Simulation summary

According to r²SCAN, Pb3Ca (100) (Pm-3m) (top layer CaPb, then 2 Pb) has an electron work function of 3.07 eV.

According to r2SCAN+SOC, IrNb2Si2 (100) (P4/mbm) (9.2-Å-thick slab) has an electron work function of 4.30 eV.

At the r²SCAN level, Al2Os4TaHf (312) (P4/mmm) shows an electron work function of 4.32 eV.

At the GGA-PBEsol level, NiCo2Ge2 (013) (Pmma) (spin-restricted) shows an electron work function of 4.88 eV.

According to r²SCAN, Au2Ba3Ge4 (110) (C2/m) (8.3-Å-thick slab) has an electron work function of 3.03 eV.

At the r²SCAN level, Al9Cu2Y3 (130) (Immm) shows an electron work function of 4.13 eV.

At the r²SCAN level, the (110) surface of Fe2TiIn (Fm-3m) shows an electron work function of 4.26 eV.

At the vdW-DF-cx level, Se substituting for Sb in a sheet of GeSbTe3 (1 in 8) shows an electron work function of 4.98 eV.

At the r²SCAN level, Co2Sm2Si2B (001) (C2/m) (spin-restricted) shows an electron work function of 2.79 eV.

According to r²SCAN, Bi2Mg2La (0001) (P-3m1) has an electron work function of 3.01 eV.

At the r²SCAN level, Ir3MnCa2 (10-11) (R-3m) (top layer Ir, then Ca) shows an electron work function of 3.09 eV.

At the r²SCAN level, Ti2Na2Sb2O (001) (I4/mmm) (top layer Na, then Sb) shows an electron work function of 2.57 eV.

At the r²SCAN level, Pd4Fe3 (111) (C2/m) shows an electron work function of 4.29 eV.

According to r²SCAN, Fe3Sc2Si (10-10) (P63/mmc) has an electron work function of 3.69 eV.

At the HSE level, an isolated sheet of GeSeTe (biaxial in-plane strain ε = -0.5%) shows an electron work function of 5.30 eV.

At the r²SCAN level, WTa2B2 (201) (P4/mbm) shows an electron work function of 4.60 eV.

According to r²SCAN, Ti3P (001) (P42/n) has an electron work function of 3.87 eV.

At the r²SCAN level, AlGa2Co (010) (Cmcm) (top layer Al, then 2 Ga) shows an electron work function of 4.44 eV.

At the r²SCAN level, Ta15C13 (001) (Immm) shows an electron work function of 3.26 eV.

According to GGA-PBEsol, the (110) face of titanium diboride (TiB2) (I41/amd) has an electron work function of 4.29 eV. In the lab, TiB2 (P6/mmm) shows a work function of 4.08 eV (extrapolated to 0 K from linear high-temperature dependence).

At the r²SCAN level, HfMg3Sc4 (100) (P4/mmm) (top layer Mg3Hf, then 4 Sc) shows an electron work function of 3.50 eV.

According to r²SCAN, the (10-10) surface of ZrTiVMn3 (P-3m1) has an electron work function of 3.91 eV.

At the r²SCAN level, the (20-1) surface of Li6In3Sn (P21/m) shows an electron work function of 3.40 eV.

At the r²SCAN level, the (21-30) surface of ZrNbGa (P63/mmc) shows an electron work function of 4.08 eV.